compound & space group & case & theory & remark & result \\
\hline
monoclinic Sc₅SbSe₅ & No. 12 & - & DFT-r2SCAN & - & real part of the dielectric function at 633 nm 7.0; absorptive part ε2 of the complex permittivity for 633 nm light 3.5 \\
cubic TiW (111) [bcc (111)]/orthorhombic InS (010) interface & - & - & r2SCAN+rVV10 with HSE06 band edges & this method failed a lab check: a barrier's change between two metals on one substrate & φBn 0.543 eV; φBp 1.35 eV \\
triclinic MgTi₅S₁₀ & No. 2 & - & DFT-r2SCAN & - & elastic tensor component C24 9.2 GPa; elastic tensor component C25 -1.3 GPa; elastic tensor component C26 0.2 GPa; elastic tensor component C34 29.8 GPa; elastic tensor component C35 2.1 GPa; elastic tensor component C36 -1.1 GPa \\
calcite-type GaBO₃ & No. 167 & temperature: 300, grain: 20 & DFT-r2SCAN & - & lattice thermal conductivity along the most conductive direction at room temperature (BTE, r2SCAN) 17.52 W/m-K; directionally averaged lattice thermal conductivity κl at room temperature for a monoisotopic composition (Peierls–Boltzmann equation, r2SCAN) 17.45 W/m-K; proportion of heat-carrying phonon scattering due to four-phonon interactions in an r2SCAN BTE calculation at room temperature 2.9 %; phonon mean free path at which the normalized cumulative κL reaches 0.5 (BTE with r2SCAN, T = 300 K) 38.8 nm; phononic thermal conductivity κph parallel to the crystallographic a axis at room temperature from the BTE at the r2SCAN level 16.91 W/m-K; κL along b at room temperature (r2SCAN, phonon BTE) 16.91 W/m-K \\
YIrAl & Pnma & - & DFT-r2SCAN & - & averaged Y self-IFC 114 N/m; averaged Ir self-IFC 120 N/m; averaged Al self-IFC 113 N/m \\
rocksalt BeTe & - & - & DFT-PBEsol & - & electronic DOS in a window of about ±0.2 eV centered on the Fermi energy 0.302 states/eV per atom; average Fermi velocity 6.988 10⁵ m/s; ΔE relative to the ZB phase 441.7 meV/atom \\
monoclinic YSnF₇ & No. 14 & (0 0 1) face, terminated by F over F, F (out of SnF), Sn (out of SnF) and 2 F, from the bulk band edges & DFT-HSE06 & - & surface ionization energy 12.42 eV \\
rhombohedral CaY₂SnO₆ & No. 148 & - & DFT-r2SCAN & - & Y 4d orbital occupancy per atom 1.2; mean energy of the filled yttrium 4d states measured from the valence band edge -1.95 eV; Sn 5s orbital occupancy per atom 0.7; mean energy of the filled tin 5s states measured from the valence band edge -6.64 eV; Sn 5p orbital occupancy per atom 0.9; mean energy of the filled tin 5p states measured from the valence band edge -3.11 eV \\
triclinic Al₆(C₃H₈N₆)F₂₀·2H₂O & No. 1 & - & r2SCAN+rVV10 & - & volume 9.0 A^3/atom \\
ScTiN2 & R-3m & - & DFT-r2SCAN & - & shear modulus G 193 GPa; tensile modulus 462 GPa; Poisson ratio 0.20; ρ_calc 4.87 g/cm^3; bulk modulus of elasticity 254 GPa; universal anisotropy 0.00 \\
rhombohedral SnTa(PO₄)₃ & No. 161 & - & DFT-r2SCAN & has imaginary modes & softest phonon mode frequency (negative if unstable) -48 cm-1; phonon cutoff frequency 1291 cm-1 \\
tetragonal PbClF (001)/orthorhombic BaTiO₃ (010) stack, lattice match 3 & - & - & r2SCAN+rVV10 with HSE06 band edges & - & valence band offset of PbClF with respect to BaTiO₃ -0.349 eV; conduction band offset of PbClF with respect to BaTiO₃ 0.423 eV \\
orthorhombic IrSi₂ & No. 64 & - & DFT-r2SCAN & - & D(EF) 0.16 per eV per atom \\
monoclinic SnTa₂O₆ & No. 15 & (1 0 0) face, terminated by a half-occupied layer of Sn over O, from the bulk band edges & DFT-HSE06 & - & surface ionization energy 5.52 eV \\
monoclinic LuIrO₄ & No. 14 & - & DFT-HSE06 & - & calculated band gap Eg 1.36 eV \\
bixbyite In₂O₃ & No. 206 & fluorine replacing oxygen complexed with fluorine replacing oxygen (F_O–F_O) & DFT-HSE06 & - & total spin moment for q = +2 0 μ_B \\